crystal, space group, functional, remark, result
Cu2ThSi2, "I4/mmm, No. 139", r²SCAN+rVV10, -, magnetic moment 0.00 μB/formula unit
NbFe6Ge6, P6/mmm, optB88-vdW, other calculations of this phase find no net moment, total magnetic moment 10.86 μB per formula unit